{"formula": "Sc2MgAu4Sn", "sg": "R-3m, rhombohedral", "xc": "DFT-r2SCAN", "states at the Fermi level per eV per atom of its element (Sc 3d)": 0.99, "states at the Fermi level per eV per atom of its element (Au 5d)": 0.075, "states at the Fermi level per eV per atom of its element (Sn 5s)": 0.020, "states at the Fermi level per eV per atom of its element (Sn 5p)": 0.28}
{"formula": "SrSc2Pd3", "sg": "P4/mmm", "xc": "DFT-r2SCAN", "states at the Fermi level per eV per atom of its element (Sr 4d)": 0.69, "states at the Fermi level per eV per atom of its element (Sc 3d)": 0.75, "states at the Fermi level per eV per atom of its element (Pd 4d)": 0.13}
{"formula": "CuCrTiS4", "sg": "P2/m, monoclinic", "xc": "DFT-r2SCAN", "states at the Fermi level per eV per atom of its element (Cu 3d)": 0.027, "states at the Fermi level per eV per atom of its element (Cr 3d)": 0.006, "states at the Fermi level per eV per atom of its element (Ti 3d)": 0.043, "states at the Fermi level per eV per atom of its element (S 3p)": 0.013}
{"formula": "SrCuAu4Sn2", "sg": "R-3m, rhombohedral", "xc": "DFT-r2SCAN", "states at the Fermi level per eV per atom of its element (Sr 4d)": 0.28, "states at the Fermi level per eV per atom of its element (Cu 3d)": 0.076, "states at the Fermi level per eV per atom of its element (Au 5d)": 0.069, "states at the Fermi level per eV per atom of its element (Sn 5s)": 0.067, "states at the Fermi level per eV per atom of its element (Sn 5p)": 0.42}
{"formula": "Sc2HfCo", "sg": "Cmcm, orthorhombic", "xc": "DFT-r2SCAN", "states at the Fermi level per eV per atom of its element (Sc 3d)": 0.55, "states at the Fermi level per eV per atom of its element (Hf 5d)": 0.72, "states at the Fermi level per eV per atom of its element (Co 3d)": 0.37}
{"formula": "ThMgGe2", "sg": "I4/mmm", "xc": "DFT-r2SCAN", "states at the Fermi level per eV per atom of its element (Th 6d)": 0.089, "states at the Fermi level per eV per atom of its element (Th 5f)": 0.064, "states at the Fermi level per eV per atom of its element (Ge 4s)": 0.008, "states at the Fermi level per eV per atom of its element (Ge 4p)": 0.081}
{"formula": "VAu7", "sg": "Fm-3m, cubic", "xc": "DFT-r2SCAN", "states at the Fermi level per eV per atom of its element (V 3d)": 1.66, "states at the Fermi level per eV per atom of its element (Au 5d)": 0.089}
{"formula": "SrAgIn4", "sg": "Cmcm, orthorhombic", "xc": "DFT-r2SCAN", "states at the Fermi level per eV per atom of its element (Sr 4d)": 0.30, "states at the Fermi level per eV per atom of its element (Ag 4d)": 0.046, "states at the Fermi level per eV per atom of its element (In 5s)": 0.084, "states at the Fermi level per eV per atom of its element (In 5p)": 0.26}
{"formula": "Ca3Mg3InGa2", "sg": "P-62m, hexagonal", "xc": "DFT-r2SCAN", "states at the Fermi level per eV per atom of its element (Ca 3d)": 0.41, "states at the Fermi level per eV per atom of its element (In 5s)": 0.028, "states at the Fermi level per eV per atom of its element (In 5p)": 0.81, "states at the Fermi level per eV per atom of its element (Ga 4s)": 0.013, "states at the Fermi level per eV per atom of its element (Ga 4p)": 1.00}
{"formula": "ZnSnAs2", "sg": "R3m, rhombohedral", "xc": "r²SCAN+rVV10", "states at the Fermi level per eV per atom of its element (Zn 3d)": 0.003, "states at the Fermi level per eV per atom of its element (Sn 5s)": 0.003, "states at the Fermi level per eV per atom of its element (Sn 5p)": 0.002, "states at the Fermi level per eV per atom of its element (As 4s)": 0.001, "states at the Fermi level per eV per atom of its element (As 4p)": 0.028}
{"formula": "Rb2MnInBr6", "sg": "Fm-3m", "xc": "r²SCAN+U+rVV10", "states at the Fermi level per eV per atom of its element (Mn 3d)": 0.051, "states at the Fermi level per eV per atom of its element (In 5s)": 0.56, "states at the Fermi level per eV per atom of its element (In 5p)": 0.010, "states at the Fermi level per eV per atom of its element (Br 4p)": 0.068}
{"formula": "YRh2Sb", "sg": "P2_1/m, monoclinic", "xc": "DFT-r2SCAN", "states at the Fermi level per eV per atom of its element (Y 4d)": 0.33, "states at the Fermi level per eV per atom of its element (Rh 4d)": 0.49, "states at the Fermi level per eV per atom of its element (Sb 5s)": 0.026, "states at the Fermi level per eV per atom of its element (Sb 5p)": 0.29}
{"formula": "La4SiBiN", "sg": "Cmcm", "xc": "r²SCAN+rVV10", "states at the Fermi level per eV per atom of its element (La 5d)": 0.71, "states at the Fermi level per eV per atom of its element (La 4f)": 0.075, "states at the Fermi level per eV per atom of its element (Si 3p)": 0.19, "states at the Fermi level per eV per atom of its element (Bi 6s)": 0.004, "states at the Fermi level per eV per atom of its element (Bi 6p)": 0.062, "states at the Fermi level per eV per atom of its element (N 2p)": 0.081}
{"formula": "La4Ni2Pd5", "sg": "P2/m, monoclinic", "xc": "DFT-r2SCAN", "states at the Fermi level per eV per atom of its element (La 5d)": 0.59, "states at the Fermi level per eV per atom of its element (La 4f)": 0.052, "states at the Fermi level per eV per atom of its element (Ni 3d)": 0.54, "states at the Fermi level per eV per atom of its element (Pd 4d)": 0.16}
{"formula": "Pt2ZnSi2", "sg": "C2/m, monoclinic", "xc": "DFT-r2SCAN", "states at the Fermi level per eV per atom of its element (Pt 5d)": 0.21, "states at the Fermi level per eV per atom of its element (Zn 3d)": 0.004, "states at the Fermi level per eV per atom of its element (Si 3p)": 0.21}
{"formula": "Y2Cu4GaGe3", "sg": "P-4m2", "xc": "DFT-r2SCAN", "states at the Fermi level per eV per atom of its element (Y 4d)": 0.49, "states at the Fermi level per eV per atom of its element (Cu 3d)": 0.12, "states at the Fermi level per eV per atom of its element (Ga 4s)": 0.072, "states at the Fermi level per eV per atom of its element (Ga 4p)": 0.26, "states at the Fermi level per eV per atom of its element (Ge 4s)": 0.033, "states at the Fermi level per eV per atom of its element (Ge 4p)": 0.33}
{"formula": "UMn2", "sg": "Fd-3m, cubic", "xc": "DFT-r2SCAN", "states at the Fermi level per eV per atom of its element (U 6d)": 0.24, "states at the Fermi level per eV per atom of its element (U 5f)": 1.50, "states at the Fermi level per eV per atom of its element (Mn 3d)": 0.47}
{"formula": "Ba2PtAgN", "sg": "P4/mmm, tetragonal", "xc": "r²SCAN+rVV10", "states at the Fermi level per eV per atom of its element (Ba 5d)": 0.42, "states at the Fermi level per eV per atom of its element (Pt 5d)": 0.25, "states at the Fermi level per eV per atom of its element (Ag 4d)": 0.016, "states at the Fermi level per eV per atom of its element (N 2p)": 0.21}
{"formula": "NbCuSi", "sg": "Pnma, orthorhombic", "xc": "DFT-r2SCAN", "states at the Fermi level per eV per atom of its element (Nb 4d)": 0.24, "states at the Fermi level per eV per atom of its element (Cu 3d)": 0.034, "states at the Fermi level per eV per atom of its element (Si 3p)": 0.040}
{"formula": "Pd3Zn2Al2", "sg": "R-3m", "xc": "DFT-r2SCAN", "states at the Fermi level per eV per atom of its element (Pd 4d)": 0.12, "states at the Fermi level per eV per atom of its element (Zn 3d)": 0.008, "states at the Fermi level per eV per atom of its element (Al 3p)": 0.33}
{"formula": "Ni2PdSe4", "sg": "P-1, triclinic", "xc": "DFT-r2SCAN", "states at the Fermi level per eV per atom of its element (Ni 3d)": 0.70, "states at the Fermi level per eV per atom of its element (Pd 4d)": 0.40, "states at the Fermi level per eV per atom of its element (Se 4p)": 0.44}
{"formula": "La4BiSe2S", "sg": "Imma", "xc": "r²SCAN+rVV10", "states at the Fermi level per eV per atom of its element (La 5d)": 0.73, "states at the Fermi level per eV per atom of its element (La 4f)": 0.17, "states at the Fermi level per eV per atom of its element (Bi 6s)": 0.001, "states at the Fermi level per eV per atom of its element (Bi 6p)": 0.14, "states at the Fermi level per eV per atom of its element (Se 4p)": 0.059, "states at the Fermi level per eV per atom of its element (S 3p)": 0.046}
{"formula": "La4BiSeS2", "sg": "P2/m", "xc": "r²SCAN+rVV10", "states at the Fermi level per eV per atom of its element (La 5d)": 0.64, "states at the Fermi level per eV per atom of its element (La 4f)": 0.14, "states at the Fermi level per eV per atom of its element (Bi 6s)": 0.002, "states at the Fermi level per eV per atom of its element (Bi 6p)": 0.15, "states at the Fermi level per eV per atom of its element (Se 4p)": 0.054, "states at the Fermi level per eV per atom of its element (S 3p)": 0.043}
{"formula": "Mg6PdIn5", "sg": "Cmmm", "xc": "DFT-r2SCAN", "states at the Fermi level per eV per atom of its element (Pd 4d)": 0.16, "states at the Fermi level per eV per atom of its element (In 5s)": 0.10, "states at the Fermi level per eV per atom of its element (In 5p)": 0.44}